Crystal & Space group & System & Theory & Remark & Result \\
\hline
Sr$_3$AlAs$_3$ & Cmce, no. 64 & lithium atom occupying a strontium lattice site, 8f (0, 0.17, 0.15) & r2SCAN+rVV10 with HSE06 band edges & further charges may be stable & spectral width of the emission at T = 300 K (e⁻ capture, initial q = 0) 0.28 eV \\
SrGeTeO6 & P312 & O vacancy & r2SCAN with HSE06 band edges & further charges may be stable & spectral width of the emission at T = 300 K (e⁻ capture, initial q = +1) 0.74 eV \\